DFT results

According to r2SCAN+rVV10 with HSE06 band edges, nickel replacing magnesium in ordered Mg0.5Zn0.5Se (I-42d, tetragonal) (growth conditions giving the lowest defect formation energy) has a defect formation energy at the valence band maximum (q = +2) of 0.82 eV, a defect formation energy at the valence band maximum (q = +1) of 0.11 eV, a defect formation energy at the valence band maximum (q = 0) of 0.59 eV, a defect formation energy at the valence band maximum (q = -1) of 2.87 eV and a defect formation energy at the valence band maximum (q = -2) of 6.61 eV. According to r2SCAN with HSE06 band edges, Cd vacancy in CdGaAsS (R3m) (in the growth that favours it most) (remark: further charges may be stable) has a defect formation energy at the valence band maximum (q = -1) of 2.28 eV and a defect formation energy at the valence band maximum (q = -2) of 3.14 eV. According to r2SCAN with HSE06 band edges, O vacancy in LaSiBO5 (P31) (site 3a at -0.05 0.95 0.45, in the growth that favours it most) (remark: further charges may be stable) has a defect formation energy at the valence band maximum (q = +2) of -6.28 eV, a defect formation energy at the valence band maximum (q = +1) of -1.67 eV and a defect formation energy at the valence band maximum (q = 0) of 1.51 eV. At the r2SCAN+rVV10 with HSE06 band edges level, fluorine replacing sulfur in Ac3Si2S8I (C2/c, monoclinic) (Wyckoff position 8f (0.07, 0.15, 0.54), at the chemical potential limit most favorable to the defect) shows a defect formation energy at the valence band maximum (q = +1) of -1.03 eV and a defect formation energy at the valence band maximum (q = -1) of 4.50 eV. According to r2SCAN+rVV10 with HSE06 band edges, fluorine replacing selenium in Ge3SeS2 (P2_1/m, monoclinic) (growth conditions giving the lowest defect formation energy) has a defect formation energy at the valence band maximum (q = +1) of 0.55 eV and a defect formation energy at the valence band maximum (q = -1) of 1.59 eV. At the r2SCAN with HSE06 band edges level, a lead monovacancy in minium (Pb3O4) (Wyckoff site 8h, x = 0.15, y = 0.16, z = 0, in equilibrium with the competing phases the compound would decompose into) shows a defect formation energy at the valence band maximum (q = +2) of 3.14 eV, a defect formation energy at the valence band maximum (q = +1) of 2.88 eV and a defect formation energy at the valence band maximum (q = -2) of 4.87 eV. According to r2SCAN with HSE06 band edges, aluminum replacing magnesium in CaMgGe (Pnma, orthorhombic) (growth conditions giving the lowest defect formation energy) (remark: further charges may be stable) has a defect formation energy at the valence band maximum (q = +1) of 0.12 eV and a defect formation energy at the valence band maximum (q = 0) of 0.40 eV. According to r2SCAN with HSE06 band edges, zinc replacing copper in Cu2MgSnSe4 (I-4, tetragonal) (2a site (0, 0, 0), most favorable growth conditions for the defect) has a defect formation energy at the valence band maximum (q = +1) of -0.29 eV and a defect formation energy at the valence band maximum (q = 0) of 0.66 eV. At the r2SCAN with HSE06 band edges level, carbon replacing oxygen in β-Ga2O3 (C2/m, monoclinic) (4i site, fractional coordinates 0.5, 0, 0.76, growth regime where this defect forms most readily) (remark: further charges may be stable) shows a defect formation energy at the valence band maximum (q = +2) of -0.25 eV, a defect formation energy at the valence band maximum (q = +1) of 1.57 eV, a defect formation energy at the valence band maximum (q = 0) of 3.52 eV and a defect formation energy at the valence band maximum (q = -1) of 6.95 eV. At the r2SCAN with HSE06 band edges level, a titanium interstitial in ordered Hf0.5Ti0.5O2 (I4_1/a, tetragonal) (growth conditions giving the lowest defect formation energy) (remark: further charges may be stable) shows a defect formation energy at the valence band maximum (q = +4) of -11.30 eV, a defect formation energy at the valence band maximum (q = +3) of -8.12 eV, a defect formation energy at the valence band maximum (q = +2) of -4.72 eV and a defect formation energy at the valence band maximum (q = 0) of 3.23 eV. According to r2SCAN with HSE06 band edges, a sodium-on-gallium antisite in Na8Ga2O7 (P2_1/c, monoclinic) (Wyck. 4e, frac. coords 0.19 0.72 0.15, defect's lowest-energy growth limit) (remark: further charges may be stable) has a defect formation energy at the valence band maximum (q = 0) of 2.01 eV, a defect formation energy at the valence band maximum (q = -1) of 3.41 eV and a defect formation energy at the valence band maximum (q = -2) of 5.76 eV. At the r2SCAN+rVV10 with HSE06 band edges level, a barium monovacancy in BaPtCl6 (C2/c, monoclinic) (in equilibrium with the host's decomposition products) shows a defect formation energy at the valence band maximum (q = -1) of 4.38 eV and a defect formation energy at the valence band maximum (q = -2) of 6.09 eV.